According to HSE06, as a correction to r2SCAN+rVV10, the (001) surface of RbLi2Bi2SbTe3Se3 (C2/m) has a HSE06 ionization potential of the most stable surface of 2.17 eV and a surface electron affinity χ calculated with HSE06 of 0.71 eV.
At the HSE06, as a correction to r2SCAN+rVV10 level, the (110) surface of HgBeS2 (I-42d) shows a HSE06 ionization potential of the most stable surface of 6.45 eV and a surface electron affinity χ calculated with HSE06 of 3.80 eV.